Computed values

According to r2SCAN+rVV10, Sc2Br2Cl (C2/m, monoclinic) has an energy above hull (E_hull) of 2 meV per atom, an atomisation energy per atom of 4.32 eV per atom and a volumetric mass density of 3.55 g/cm3. According to r2SCAN+rVV10, LiXe3F12As (P21, monoclinic) has an energy above hull (E_hull) of 12 meV per atom, an atomisation energy per atom of 2.50 eV per atom, a volumetric mass density of 3.98 g/cm3 and a formation energy with SOC of -1.606 eV per atom. According to r²SCAN, Nb2CaO6 (C2/m, monoclinic) has an energy above hull (E_hull) of 16 meV per atom, an atomisation energy per atom of 6.67 eV per atom and a volumetric mass density of 4.31 g/cm3. In the lab, Nb2CaO6 (Pbcn) shows a density of 4.72 g/cm³. According to r2SCAN+U, FrCoF6 (P-1) has an energy above hull (E_hull) of 0.0 meV per atom, a volumetric mass density of 4.82 g/cm3 and a formation energy with SOC of -1.958 eV per atom. At the r2SCAN+U level, UTlKBr6 (P-31c, trigonal) shows an energy above hull (E_hull) of 26 meV per atom and a volumetric mass density of 4.37 g/cm3. At the r2SCAN+U level, RbCoS2O8 (P-1, triclinic) shows an energy above hull (E_hull) of 6 meV per atom and a volumetric mass density of 3.32 g/cm3. At the r²SCAN level, Th(SeO3)2 (Pna21) shows an energy above hull (E_hull) of 5 meV per atom, an atomisation energy per atom of 5.08 eV per atom, a volumetric mass density of 5.95 g/cm3 and a formation energy with SOC of -1.965 eV per atom. At the r2SCAN+rVV10 level, C12H36Cl2P4W (I-42m, tetragonal) shows an energy above hull (E_hull) of 48 meV per atom, an atomisation energy per atom of 3.92 eV per atom, a volumetric mass density of 1.77 g/cm3 and a formation energy with SOC of -0.251 eV per atom. According to r2SCAN+rVV10, AlPb2CsCl8 (P-1, triclinic) has an energy above hull (E_hull) of 60 meV per atom, an atomisation energy per atom of 3.51 eV per atom, a volumetric mass density of 4.15 g/cm3 and a formation energy with SOC of -1.692 eV per atom. According to r2SCAN+rVV10, PaSc3Na3Se8 (R-3m, rhombohedral) has an energy above hull (E_hull) of 29 meV per atom, an atomisation energy per atom of 4.74 eV per atom, a volumetric mass density of 4.78 g/cm3 and a formation energy with SOC of -1.776 eV per atom. At the r²SCAN level, Ag6Si2O7 (P2/c, monoclinic) shows an energy above hull (E_hull) of 19 meV per atom, an atomisation energy per atom of 4.38 eV per atom and a volumetric mass density of 6.72 g/cm3. Experimentally, Ag6Si2O7 (P2/c) has a density of 6.58 g/cm³ (monoclinic, single crystal). According to r²SCAN, WNa6P4 (P63mc, hexagonal) has an energy above hull (E_hull) of 0.0 meV per atom, an atomisation energy per atom of 3.09 eV per atom, a volumetric mass density of 2.88 g/cm3 and a formation energy with SOC of -0.547 eV per atom. According to r2SCAN+rVV10, AgTlLiBr3 (P21/m, monoclinic) has an energy above hull (E_hull) of 42 meV per atom, an atomisation energy per atom of 2.94 eV per atom, a volumetric mass density of 5.70 g/cm3 and a formation energy with SOC of -0.975 eV per atom. At the r²SCAN level, Cs2Np3O14Se2 (P-1, triclinic) shows an energy above hull (E_hull) of 0.0 meV per atom, an atomisation energy per atom of 5.18 eV per atom, a volumetric mass density of 5.53 g/cm3 and a formation energy with SOC of -2.371 eV per atom. According to r²SCAN, Ca2PtO4 (Pbca) has an energy above hull (E_hull) of 36 meV per atom, an atomisation energy per atom of 5.21 eV per atom, a volumetric mass density of 6.35 g/cm3 and a formation energy with SOC of -2.189 eV per atom. According to r2SCAN+rVV10, C18H13Br2Cl (C2, monoclinic) has an energy above hull (E_hull) of 148 meV per atom, an atomisation energy per atom of 5.11 eV per atom and a volumetric mass density of 1.80 g/cm3. According to r²SCAN, NaAlGe2O6 (C2/c) has an energy above hull (E_hull) of 27 meV per atom, an atomisation energy per atom of 5.18 eV per atom and a volumetric mass density of 3.73 g/cm3. At the r²SCAN level, delta-Y2Si2O7 (Pnma, orthorhombic) shows an energy above hull (E_hull) of 5 meV per atom, an atomisation energy per atom of 6.91 eV per atom and a volumetric mass density of 4.09 g/cm3. As measured, Y2Si2O7 (phase not stated) has a density of 4.06 g/cm³. According to r2SCAN+rVV10, Ag2BaSiSe2S2 (C2, monoclinic) has an energy above hull (E_hull) of 13 meV per atom, an atomisation energy per atom of 4.11 eV per atom and a volumetric mass density of 5.18 g/cm3. At the r2SCAN+rVV10 level, ordered Mg0.2Cd0.8Te (I-4m2, tetragonal) shows an energy above hull (E_hull) of 1 meV per atom, an atomisation energy per atom of 2.58 eV per atom, a volumetric mass density of 5.37 g/cm3 and a formation energy with SOC of -0.610 eV per atom. At the r²SCAN level, CdSiAsP (I212121) shows an energy above hull (E_hull) of 6 meV per atom, an atomisation energy per atom of 3.24 eV per atom and a volumetric mass density of 4.54 g/cm3. According to r2SCAN+U, UKRbCl6 (P-31c, trigonal) has an energy above hull (E_hull) of 16 meV per atom and a volumetric mass density of 2.87 g/cm3. At the r2SCAN+rVV10 level, TiCu2F8 (C2/m, monoclinic) shows an energy above hull (E_hull) of 85 meV per atom, an atomisation energy per atom of 4.45 eV per atom and a volumetric mass density of 4.17 g/cm3. According to r²SCAN, InCaCsO3 (Cmcm, orthorhombic) has an energy above hull (E_hull) of 2 meV per atom, an atomisation energy per atom of 4.47 eV per atom and a volumetric mass density of 5.29 g/cm3. At the r2SCAN+U level, TlCuS2O8 (P-3, trigonal) shows an energy above hull (E_hull) of 80 meV per atom, a volumetric mass density of 4.67 g/cm3 and a formation energy with SOC of -1.275 eV per atom. At the r²SCAN level, LiGaW2O8 (P2/c) shows an energy above hull (E_hull) of 7 meV per atom, an atomisation energy per atom of 5.90 eV per atom, a volumetric mass density of 7.39 g/cm3 and a formation energy with SOC of -2.296 eV per atom. According to r2SCAN+rVV10, B2 KBr has an energy above hull (E_hull) of 33 meV per atom, an atomisation energy per atom of 3.15 eV per atom and a volumetric mass density of 3.25 g/cm3. Measurements on KBr (Fm-3m) find a cohesive energy of 142 kcal/mol, or 3.08 eV per atom (six-coordinate structure). Measurements on KBr (rocksalt, Fm-3m) find a density of 2.75 g/cm³. At the r²SCAN level, Ag3GeF9 (C2/c) shows an energy above hull (E_hull) of 37 meV per atom, an atomisation energy per atom of 3.36 eV per atom and a volumetric mass density of 4.91 g/cm3. At the r2SCAN+rVV10 level, Cs6H5I (C2/m, monoclinic) shows an energy above hull (E_hull) of 49 meV per atom, an atomisation energy per atom of 1.99 eV per atom, a volumetric mass density of 3.57 g/cm3 and a formation energy with SOC of -0.500 eV per atom. At the r²SCAN level, ReNaKH9 (Pnma, orthorhombic) shows an energy above hull (E_hull) of 0.0 meV per atom, an atomisation energy per atom of 2.86 eV per atom, a volumetric mass density of 3.45 g/cm3 and a formation energy with SOC of -0.308 eV per atom. At the r²SCAN level, LaLiPH (P4/nmm, tetragonal) shows an energy above hull (E_hull) of 5 meV per atom, an atomisation energy per atom of 3.95 eV per atom and a volumetric mass density of 4.37 g/cm3. At the r2SCAN+rVV10 level, KCuTcCl6 (P-31c) shows an energy above hull (E_hull) of 60 meV per atom, an atomisation energy per atom of 3.42 eV per atom and a volumetric mass density of 2.94 g/cm3.